## Ba2MnV2O8(OH) [P21/m], (10-1) surface, ending in 2 O (out of BaO2) over Ba (out of BaO2) and 2 V, from the bulk band edges
r2SCAN+U results
VBM depth below vacuum: 5.22 eV

## Sr2IrPt3Tl4 [P-4m2, No. 115]
r2SCAN meta-GGA results
mean density of states in a window of roughly ±0.2 eV centred on EF: 0.421 states/eV per atom

## BaPdSc2O6 [P-31m, No. 162]
r2SCAN meta-GGA results
theoretical Eg (direct): 2.56 eV

## Fr2RaAm2O7 [I4/mmm, No. 139]
r2SCAN meta-GGA results
theoretical Eg (direct): 1.14 eV
theoretical energy gap including spin-orbit interaction: 0.90 eV

## MgYPd [P-62m], (10-10) surface, 6.4 Å film
DFT (PBEsol) results
work function φ: 3.21 eV

## Co7Rh [P-6m2, No. 187]
r2SCAN meta-GGA results
average Bader charge of Co: 0.08 e
average Bader charge of Rh: -0.55 e

## Mg2Au2In [P4/mbm]
r2SCAN meta-GGA results
wavelength at the reflectance minimum: 560 nm
reflectivity at the bottom of the spectral dip: 81 %

## YMg2Cr3S8 [R-3m, No. 166]
r2SCAN meta-GGA results
electron effective mass: 1.20 mₑ

## CeEuO2Br2 [P4mm, No. 99]
r2SCAN+rVV10 results
Ce 5d electron count per atom (filled states): 1.4
EF-referenced center of mass of the occupied Ce 5d partial DOS: -4.46 eV
Ce 4f electron count per atom (filled states): 1.0
Eu 5d electron count per atom (filled states): 1.1
EF-referenced center of mass of the occupied Eu 5d partial DOS: -4.15 eV

## Ba2IrN [I-42d]
r2SCAN+rVV10 results
hyperbolic bandwidth: 0.00 eV
mean imaginary part of the interband dielectric function from 800 to 2500 nm: 20

## NpTa3O10 [Fddd, No. 70]
r2SCAN+U results
distance to the convex hull: 0.0 meV/atom
crystallographic density Dx: 8.20 g/cc

## beta1-Cu3Al [Fm-3m, No. 225], +1% (111) biaxial strain
MGGAC results
theoretical energy band gap: 0.00 eV

## YTaN2 [Pnma, No. 62]
r2SCAN meta-GGA results
remark: metallic, and in good metals electrons carry most of the heat
κe (Wiedemann–Franz, 300 K): 11 W/(m K)
ratio of bulk modulus to shear modulus: 1.49
longitudinal sound velocity: 6.66 km/s
vt: 3.96 km/s
average elastic wave velocity vm: 4.39 km/s
TD: 562 K
κL,min: 1.5 W/(m K)

## CsAgO(110) (I4/m)/PbTiO3(110) (Pm-3m) interface
r2SCAN+rVV10 results
minimum distance across the interface d_min: 2.30 Å
interfacial dipole energy: -2.30 eV

## Ir4In3Pb3 [P2/m, No. 10], m/n superlattice, m = 1, n = 1
PET-OMAD-S (machine-learned potential) results
formation energy from the elements: 0.12 eV atom⁻¹

## Cr2FeGe [Ama2, No. 40]
r2SCAN meta-GGA results
formation energy from the elements: 0.09 eV atom⁻¹